Computed values

Compound; Symmetry; System; Theory; Result; experiment
TlSe-type TlInSe2; -; -; an optimally tuned hybrid with spin-orbit coupling; theoretical band gap Eg 1.07 eV; band gap 1.2 eV (indirect)
FeCoGe2; R-3m; -; r2SCAN meta-GGA; volume per atom 15.3 A^3/atom; -
Ti2CrIr2CuAl2; P-4m2; 193Ir Mössbauer spectrum; r2SCAN meta-GGA; site-averaged isomer shift δIS (rel. to Ir metal) 1.08 mm/s; -
(010) monoclinic NaSbS2 surface; -; Na termination above Sb; r2SCAN meta-GGA; surface formation energy 0.22 J m⁻²; -
ZrMo2O8; P-3m1; -; DFT-LDA; theoretical minimum direct band gap 3.308 eV; -
C4H10Cl4NbS2; P21; -; r2SCAN+rVV10 shifted to the HSE06 gap; "theoretical onset energy in excess of the band gap Eg 0.01 eV; lowest photon energy with direct absorption coefficient α_dir ≥ 10 μm⁻¹ 4.16 eV; 589 nm absorption coefficient due to k-conserving transitions 0.11 per μm; limiting efficiency of a 0.5-micrometre-thick solar cell based on the direct absorption spectrum 6.6 %"; -
Ta5Ga3; I4/mcm; -; r2SCAN meta-GGA; "CIE 1976 lightness 74; redness (a*) 1; CIELAB b* 1; chroma C* 1"; -
ordered Ga0.875Al0.125As; F-43m; -; Boltzmann equation in r2SCAN; "ratio of κL in the most conductive direction to that in the least conductive at 300 K (Boltzmann transport, r²SCAN) 1.00; smallest eigenvalue of the κL tensor at 300 K (r2SCAN-BTE) 33.46 W/m-K; mean ratio of phonon line width to phonon frequency at 300 K (DFT-BTE, r2SCAN) 0.40 %; isotropic average of the lattice thermal conductivity at 300 K at the r2SCAN level 33.5 W/m-K"; -
VCoIr; P63/mmc; -; r2SCAN meta-GGA; "real part of the dielectric function at 633 nm 17; absorptive part ε2 of the complex permittivity for 633 nm light 45"; -
β-SrCN2; -; N vacancy; HSE06 hybrid DFT; "donor level (1+/0) above Ev 3.79 eV; donor level (1+/0) below Ec 0.59 eV"; -
TiAuAl; F-43m; substitutional Pb on the Al site, 1 in every 8 substituted; r2SCAN meta-GGA; substitution energy E_sub 1.53 eV; -
ZrTa5C5; C2/m; -; r2SCAN meta-GGA; "orbital-resolved DOS at EF for Zr 4d (eV⁻¹ per Zr atom) 0.21; orbital-resolved DOS at EF for Ta 5d (eV⁻¹ per Ta atom) 0.45; orbital-resolved DOS at EF for C 2p (eV⁻¹ per C atom) 0.11"; -
Ag5ZnGa8; I-4; -; r2SCAN meta-GGA; "silver 4d occupation number per atom 9.7; centroid of the occupied Ag 4d PDOS (EF = 0) -5.36 eV; zinc 3d occupation number per atom 9.9; centroid of the occupied Zn 3d PDOS (EF = 0) -7.90 eV; gallium 4s occupation number per atom 1.3; centroid of the occupied Ga 4s PDOS (EF = 0) -6.13 eV"; -
Zn2GeSiP4; I-4; As on Si's site; DD-RSH-CAM; "donor level (1+/0) above Ev 1.57 eV; donor level (1+/0) below Ec 0.38 eV; acceptor level (0/1−) above Ev 1.90 eV; acceptor level (0/1−) below Ec 0.05 eV"; -
Pmc21 AlGaN2(010) [wurtzite (10-10)] on P2/c NiWO4(010); -; -; r2SCAN+rVV10; "W_sep 1.93 J m⁻²; minimum atom–atom distance between film and substrate 1.98 angstrom; interface dipole potential step ΔV 0.503 eV"; -
Rb2BaO2; C2/m; substitutional F on the O site, 1 in every 14 substituted; GGA-PBEsol; substitution energy E_sub -3.04 eV; -
Ba2SrY2Cu2PtO10; C2/m; at T = 300 K; r2SCAN meta-GGA; "frequency at 50% cumulative lattice thermal conductivity 53 1/cm; frequency at 90% cumulative lattice thermal conductivity 230 1/cm"; -
ThTeO5; C2/c; -; r2SCAN meta-GGA; "electric field gradient Vzz at Th -11.9 ×10²¹ V/m²; asymmetry parameter η of the Th EFG tensor 0.79; Th NQCC (absolute value) 895 MHz; highest NQR transition frequency for Th 245 MHz; electric field gradient Vzz at Te 22.4 ×10²¹ V/m²; asymmetry parameter η of the Te EFG tensor 0.75"; -
BiMnSn2Te5; P21; -; HSE06 hybrid DFT; theoretical band gap Eg 0.11 eV; -
LuNbO4; F-43m; -; r2SCAN meta-GGA; "lowest optical phonon frequency at Γ (imaginary shown as negative) 47.62 1/cm; direction-averaged optical dielectric constant 2.264; orientationally averaged refractive index in the long-wavelength limit 1.505; extraordinary minus ordinary refractive index 0.000"; -
PO2F; P212121; -; r2SCAN + spin-orbit coupling; "spin-orbit-induced spin splitting in the valence band 0.00 meV; conduction band spin-splitting energy 0.00 meV"; -
In4Ga3AlP8; P-4m2; -; r2SCAN+rVV10; theoretical band gap Eg 1.51 eV; -
AgMg2AlTe4; I-42m; Te vacancy; DD-RSH-CAM; "transition level (2+/0) above Ev 1.29 eV; transition level (2+/0) below Ec 1.92 eV; acceptor level (0/1−) above Ev 2.24 eV; acceptor level (0/1−) below Ec 0.97 eV; double acceptor level (1−/2−) above Ev 2.75 eV; double acceptor level (1−/2−) below Ec 0.46 eV"; -
Ti8C6N; Fm-3m; -; r2SCAN meta-GGA; theoretical band gap Eg 0.00 eV; -